{"formula": "Al5N2P3", "sg": "Imm2, #44", "xc": "WC", "unit cell volume [Å³]": 318.6, "number of formula units Z": 2}
{"formula": "rock-salt PbSe", "sg": "Fm-3m, #225", "xc": "PET-OMAD-S (machine-learned potential)", "unit cell volume [Å³]": 227.5, "number of formula units Z": 4, "volume per atom [Å³]": 28.44}